First-principles data

r²SCAN run on Sn3CoMg (C2/m) finished: conventional cell volume = 434.6 Å³, number of atoms in the cell = 20
r²SCAN run on rock-salt TiN (Fm-3m) finished: conventional cell volume (8 atoms) = 76.19 Å³
mBEEF run on CsSbCl6 (R-3) finished: conventional cell volume (hexagonal axes) = 768.2 Å³, number of formula units Z = 3
LDA run on Sr2NF (strontium nitride fluoride) (R-3m) finished: conventional cell volume (hexagonal axes) = 211.1 Å³, number of atoms in the cell = 12